Computed values

At the rev-vdW-DF2 level, β-PbO (Pbcm) shows a total magnetic moment of 0.00 μB/formula unit. According to r2SCAN+rVV10, CsNbO3 (P-1) has a total magnetic moment of 0.00 μB/formula unit. At the r2SCAN0 level, BaZn6Pd7F42 (R-3) shows a total magnetic moment of 0.00 μB/formula unit. At the GGA-PBEsol level, NiCu (Pm-3m) shows a total magnetic moment of 0.18 μB/formula unit. At the r2SCAN+D4 level, TaNbW2S8 (Pmm2) shows a total magnetic moment of 0.00 μB/formula unit. At the r²SCAN level, NbCoRh (Cmcm) shows a total magnetic moment of 0.00 μB/formula unit. According to r²SCAN, Pb5Hf4ZrO15 (R3c) has a total magnetic moment of 0.00 μB/formula unit. According to r²SCAN, Zn3GeO5 (Cc) has a total magnetic moment of 0.00 μB/formula unit. According to r²SCAN, Mn2Ni3Si3 (P63/mcm) (remark: the magnetic order is undecided) has a total magnetic moment of 7.47 μB/formula unit. According to r²SCAN, AlF3 (P6/mmm) has a total magnetic moment of 0.00 μB/formula unit. According to r2SCAN+rVV10, GeV2S5 (C2/m) has a total magnetic moment of 0.00 μB/formula unit. According to r²SCAN, φ-Mn3Al10 has a total magnetic moment of 0.00 μB/formula unit. At the r2SCAN+rVV10 level, TiO(C4O4) (P4) shows a total magnetic moment of 0.00 μB/formula unit. According to r2SCAN+rVV10, Ba4Bi2O (I4mm) has a total magnetic moment of 0.00 μB/formula unit. According to r2SCAN+rVV10, Zn2Nb2Te5 (P-3m1) has a total magnetic moment of 0.00 μB/formula unit. At the r2SCAN+rVV10 level, V6AlGe (Pm-3) (remark: the magnetic order is undecided) shows a total magnetic moment of 2.36 μB/formula unit. According to r²SCAN, NaSn3Se6 (P21/m) has a total magnetic moment of 0.00 μB/formula unit. At the r²SCAN level, Y2Zn2O5 (Pca21) shows a total magnetic moment of 0.00 μB/formula unit. According to r2SCAN+U, Sr2Co(PO4)2 (P21/c) has a total magnetic moment of 1.00 μB/formula unit. According to r²SCAN, rocksalt YS has a total magnetic moment of 0.00 μB/formula unit. At the GGA-PBE level, LaRuCo2Ga6 (Cmcm) (remark: another spin order may be lower) shows a total magnetic moment of 0.98 μB/formula unit. At the r²SCAN level, TiNbCN (R3m) shows a total magnetic moment of 0.00 μB/formula unit. According to MS0, Cs2MnI6 (Fm-3m) has a total magnetic moment of 3.00 μB/formula unit. At the r²SCAN level, FePdNi (Cmcm) (remark: another spin order may be lower) shows a total magnetic moment of 4.04 μB/formula unit.